First-principles data

Compound	Symmetry	Method	Result
Zr₂Ir₄Zn₃	C2/m, no. 12	r2SCAN	electrons per atom (filled shells, Zr 4d) 3.2; band centre from the Fermi level (filled shells, Zr 4d) -3.01 eV; electrons per atom (filled shells, Ir 5d) 8.2; band centre from the Fermi level (filled shells, Ir 5d) -2.78 eV; electrons per atom (filled shells, Zn 3d) 9.9; band centre from the Fermi level (filled shells, Zn 3d) -7.38 eV
Ti2Cr4Ga3C3	C2/c	r2SCAN	energy of formation -0.40 eV/atom